Li2ZnGeO4 (Pc), element: Ge | r2SCAN+rVV10, harmonic | upper bound over lower bound of the lowest forbidden phonon frequency range (DFT-r2SCAN, 1 if there is none): 1.04 | r2SCAN ZPE: 75.4 meV atom⁻¹ | S_vib(298 K, r2SCAN): 131.2 J/(mol K) | Ge phonon band center from r2SCAN: 296 cm^-1 | ⟨F⟩_Ge (r²SCAN): 595 N/m | single-axis r.m.s. atomic displacement √⟨u²⟩ of Ge at T = 0 K (r2SCAN meta-GGA): 0.0361 Å
tetragonal CeSbN (P4/nmm, No. 129) | r2SCAN, harmonic | upper bound over lower bound of the lowest forbidden phonon frequency range (DFT-r2SCAN, 1 if there is none): 1.18 | r2SCAN ZPE: 37.8 meV atom⁻¹ | S_vib(298 K, r2SCAN): 97.5 J/(mol K)
trigonal Cs2ZrF6 (P-3m1, No. 164) | r2SCAN, harmonic | upper bound over lower bound of the lowest forbidden phonon frequency range (DFT-r2SCAN, 1 if there is none): 1.06 | r2SCAN ZPE: 38.0 meV atom⁻¹ | S_vib(298 K, r2SCAN): 320.4 J/(mol K)
hexagonal WNiP2 (P6_3/mmc, No. 194), element: Ni | r2SCAN, harmonic | upper bound over lower bound of the lowest forbidden phonon frequency range (DFT-r2SCAN, 1 if there is none): 1.43 | r2SCAN ZPE: 48.1 meV atom⁻¹ | S_vib(298 K, r2SCAN): 96.8 J/(mol K) | Ni phonon band center from r2SCAN: 187 cm^-1 | ⟨F⟩_Ni (r²SCAN): 132 N/m | single-axis r.m.s. atomic displacement √⟨u²⟩ of Ni at T = 0 K (r2SCAN meta-GGA): 0.0411 Å
FrSrSb (P4/nmm) | r2SCAN+rVV10, harmonic | upper bound over lower bound of the lowest forbidden phonon frequency range (DFT-r2SCAN, 1 if there is none): 1 | r2SCAN ZPE: 13.9 meV atom⁻¹ | S_vib(298 K, r2SCAN): 165.6 J/(mol K)
hexagonal Rb3AgO (P6_3/mmc, No. 194), element: Ag | r2SCAN, harmonic | upper bound over lower bound of the lowest forbidden phonon frequency range (DFT-r2SCAN, 1 if there is none): 1.47 | r2SCAN ZPE: 18.8 meV atom⁻¹ | S_vib(298 K, r2SCAN): 259.5 J/(mol K) | Ag phonon band center from r2SCAN: 34 cm^-1 | ⟨F⟩_Ag (r²SCAN): 8 N/m
hexagonal SrAgP (P6_3/mmc, No. 194), element: Sr | r2SCAN, harmonic | upper bound over lower bound of the lowest forbidden phonon frequency range (DFT-r2SCAN, 1 if there is none): 1.07 | r2SCAN ZPE: 26.4 meV atom⁻¹ | S_vib(298 K, r2SCAN): 114.6 J/(mol K) | harmonic vibrational heat capacity at 298 K calculated with r2SCAN: 71.4 J/(mol K) | Sr phonon band center from r2SCAN: 110 cm^-1 | single-axis r.m.s. atomic displacement √⟨u²⟩ of Sr at T = 298 K (r2SCAN meta-GGA): 0.097 Å
tetragonal NaLuF4 (I4_1/amd, No. 141) | r2SCAN, harmonic | upper bound over lower bound of the lowest forbidden phonon frequency range (DFT-r2SCAN, 1 if there is none): 1 | r2SCAN ZPE: 46.9 meV atom⁻¹ | S_vib(298 K, r2SCAN): 148.8 J/(mol K) | harmonic vibrational heat capacity at 298 K calculated with r2SCAN: 130.2 J/(mol K)
cubic CaF2 (Fm-3m, No. 225) | r2SCAN, harmonic | upper bound over lower bound of the lowest forbidden phonon frequency range (DFT-r2SCAN, 1 if there is none): 1 | r2SCAN ZPE: 48.2 meV atom⁻¹ | S_vib(298 K, r2SCAN): 67.8 J/(mol K); vs lab value: standard entropy = 68.5 J/(mol K) (298 K)
Na2MgF4 (Pbam) | r2SCAN+rVV10, harmonic | upper bound over lower bound of the lowest forbidden phonon frequency range (DFT-r2SCAN, 1 if there is none): 1 | r2SCAN ZPE: 51.4 meV atom⁻¹ | S_vib(298 K, r2SCAN): 154.0 J/(mol K)
trigonal Rb2BaO2 (P-3m1, No. 164), element: Ba | r2SCAN+rVV10, harmonic | upper bound over lower bound of the lowest forbidden phonon frequency range (DFT-r2SCAN, 1 if there is none): 1.25 | r2SCAN ZPE: 27.5 meV atom⁻¹ | S_vib(298 K, r2SCAN): 195.5 J/(mol K) | harmonic vibrational heat capacity at 298 K calculated with r2SCAN: 118.0 J/(mol K) | Ba phonon band center from r2SCAN: 90 cm^-1 | RMS displacement of Ba along one axis at 298 K (r2SCAN+rVV10): 0.124 Å
scheelite-type TlReO4 | r2SCAN, harmonic | upper bound over lower bound of the lowest forbidden phonon frequency range (DFT-r2SCAN, 1 if there is none): 2.05 | r2SCAN ZPE: 61.9 meV atom⁻¹ | S_vib(298 K, r2SCAN): 195.6 J/(mol K) | harmonic vibrational heat capacity at 298 K calculated with r2SCAN: 115.2 J/(mol K)
CaFe2O4-type BaLa2O4, element: Ba | r2SCAN, harmonic | upper bound over lower bound of the lowest forbidden phonon frequency range (DFT-r2SCAN, 1 if there is none): 1.1 | r2SCAN ZPE: 41.6 meV atom⁻¹ | S_vib(298 K, r2SCAN): 203.7 J/(mol K) | Ba phonon band center from r2SCAN: 97 cm^-1 | ⟨F⟩_Ba (r²SCAN): 92 N/m | single-axis r.m.s. atomic displacement √⟨u²⟩ of Ba at T = 0 K (r2SCAN meta-GGA): 0.0386 Å
orthorhombic CaBeC (Pnma, No. 62) | r2SCAN, harmonic | upper bound over lower bound of the lowest forbidden phonon frequency range (DFT-r2SCAN, 1 if there is none): 1 | r2SCAN ZPE: 78.7 meV atom⁻¹ | S_vib(298 K, r2SCAN): 47.4 J/(mol K)
trigonal LuAgMgS3 (P3m1, No. 156) | r2SCAN, harmonic | upper bound over lower bound of the lowest forbidden phonon frequency range (DFT-r2SCAN, 1 if there is none): 1 | r2SCAN ZPE: 33.1 meV atom⁻¹ | S_vib(298 K, r2SCAN): 210.0 J/(mol K)
cubic Rb4(N3)3I (Im-3, No. 204) | r2SCAN+rVV10, harmonic | upper bound over lower bound of the lowest forbidden phonon frequency range (DFT-r2SCAN, 1 if there is none): 1.11 | r2SCAN ZPE: 77.9 meV atom⁻¹ | S_vib(298 K, r2SCAN): 456 J/(mol K)